DFT results

BAl2N2As [#156] was studied in DFT-PBEsol (remark: without LO-TO splitting), where its maximum zone-center phonon frequency (no LO-TO splitting) equals 929 1/cm.
NpBaRb2Te4 [#10] was studied in DFT-HSE06, where its calculated minimum direct band gap equals 1.30 eV.
NbTaBi2O8 [#3] was studied in DFT-HSE06, where its calculated VBM–CBM gap equals 3.48 eV.
PtCo4V2GeSi4 [#107] was studied in DFT-PBEsol (remark: doubtful: the cells may be in different spin or electronic states, so their differences needn't come from the stated change), where its cell volume per atom equals 11.6 A^3/atom.
Bi4Pd3Zr3 [#220] was studied in DFT-r2SCAN, where its cell volume per atom equals 22.3 A^3/atom.
half-Heusler BiCoZr was studied in MACE-MPA-0 (machine-learned potential), where its bulk modulus B0 equals 150 GPa.
příbramite (copper antimony diselenide) [#62] was studied in r2SCAN+D4, where its energy per unit area required to peel a layer from the bulk equals 41.4 meV Å⁻² and its exfoliation energy excluding the vdW contribution equals 26.08 meV Å⁻².
Pd2Y2B2CN [#99] was studied in DFT-r2SCAN, where its interband ε2 at 3 eV equals 9.9 and its interband ε2 at 5 eV equals 5.3.